TaVO4 (Pnc2, orthorhombic) was studied in DFT (r2SCAN), where its magnetic moment per formula unit equals 2.00 μB. Within r2SCAN+U, Cr4Mn3BaO12 (Im-3, cubic) is found to have a magnetic moment per formula unit of 23.0 μB.